monoclinic C₁₃H₁₁N₃O₇ (space group P2₁); r2SCAN+rVV10; electron mass (along b) 4.9 m_e; electron mass (along a) 20 m_e
tetragonal Cr2 Fe1 Rh9 (space group P4/mmm); r²SCAN; site moments (Cr) -2.76 μB; site moments (Fe) 3.31 μB